First-principles data

triclinic C$_{10}$H$_{14}$CdN$_8$O$_2$ [#2] | r²SCAN+rVV10 | elastic tensor component C$_{44}$: 5.0 GPa | elastic tensor component C$_{55}$: 11.2 GPa | elastic tensor component C$_{66}$: 4.9 GPa | elastic tensor component C$_{14}$: 2.9 GPa | elastic tensor component C$_{15}$: 1.4 GPa | elastic tensor component C$_{16}$: -2.5 GPa